crystal & symmetry & system & method & remark & result \\
\hline
monoclinic AsCuSe$_2$ & Cm, no. 8 & - & r2SCAN+rVV10 & - & mean Bader charge (Cu) 0.41 e; mean Bader charge (As) 0.47 e; mean Bader charge (Se) -0.44 e \\
monoclinic Ge$_2$Se$_3$SiY$_6$ & C2/m, no. 12 & - & r2SCAN+rVV10 & - & shear modulus 47.4 GPa; Young's modulus 117 GPa; Poisson ratio 0.23; density 5.28 g/cm³; hydrostatic bulk modulus 72.4 GPa; universal anisotropy index 0.65 \\
tetragonal Co$_4$Sc$_3$Zr & P4/mmm, no. 123 & - & DFT (r2SCAN) & - & bulk modulus 111 GPa \\
hexagonal Cu$_2$Ga$_3$Sr & P6/mmm, no. 191 & - & DFT (r2SCAN) & - & computed band gap 0.0 eV \\
LaZn2Ga2 & I4/mmm & - & DFT (r2SCAN) & - & states at the Fermi level 0.32 per eV per atom \\
Ti10Hg2PbB16 & P3m1 & - & DFT (PBEsol) & - & mean surface energy of the equilibrium shape 1.34 J/m²; share of the equilibrium shape on its main form of face 71 %; flatness of the equilibrium shape 5.08; elongation of the equilibrium shape 1 \\
Ca2NbN3 & C2/c & electrons & HSE06 + spin-orbit coupling & - & Seebeck coefficient at 600 K (doping 1e+18 per cm³) -575 μV/K; Seebeck coefficient at 600 K (doping 1e+19 per cm³) -377 μV/K; Seebeck coefficient at 600 K (doping 1e+20 per cm³) -190 μV/K; Seebeck coefficient at 600 K (doping 1e+21 per cm³) -62 μV/K \\
monoclinic FeTaTe$_2$ & P2$_1$/c, no. 14 & - & r2SCAN+rVV10 & - & shear modulus 17.5 GPa; Young's modulus 45.6 GPa; Poisson ratio 0.30; density 8.68 g/cm³; hydrostatic bulk modulus 33.0 GPa; universal anisotropy index 28 \\
orthorhombic SeSi$_2$ & Cmcm, no. 63 & temperature: 300, grain: 1 & r2SCAN+rVV10 & - & share of the heat-carrying phonons' scattering that is by four-phonon collisions at 300 K by the Boltzmann equation in r2SCAN 13.1 %; free path beyond which half of the heat is carried at 300 K by the Boltzmann equation in r2SCAN 51.3 nm \\
orthorhombic SrYZn$_{10}$ & Pmmm, no. 47 & - & DFT (r2SCAN) & - & volume 17 Å³ per atom \\
monoclinic MnO$_6$Pb$_2$Pu & C2/m, no. 12 & - & r2SCAN+U shifted to the HSE06 gap & - & refractive index at 589 nm (at 41° from c) 2.36; refractive index at 589 nm (at 40° from b) 2.48; refractive index at 589 nm (at 18° from a) 2.62 \\
KTi4Cl11 & P1 & - & hybrid DFT (HSE06) & - & computed band gap 0.9 eV \\
Ti4ZnPd & Cmmm & - & DFT (r2SCAN) & - & volume 16 Å³ per atom \\
orthorhombic C$_{11}$H$_6$Li$_2$N$_6$O & Ima2, no. 46 & - & r2SCAN+rVV10 shifted to the HSE06 gap & - & refractive index at long wavelengths 1.65; electronic permittivity 2.71; refractive index at 589 nm 1.68; birefringence at long wavelengths 0.189; birefringence at 589 nm 0.207; Abbe number 30 \\
triclinic CdO$_{11}$P$_4$ & P$\bar{1}$, no. 2 & - & the Bethe-Salpeter equation for an X-ray absorption spectrum (on r2SCAN's bands) & at one of O's 22 sites & cross-section at the first peak of the O K edge by the Bethe-Salpeter equation 3.98 Mb \\
monoclinic CaO$_6$V$_2$ & C2/m, no. 12 & Va$_\text{O}$ (q = 0) defect, 4i, frac. coords. 0.09 0 0.73, μ_O at the O-rich limit & DFT (r2SCAN) & may be in an excited spin state & unrelaxed formation energy 4.56 eV \\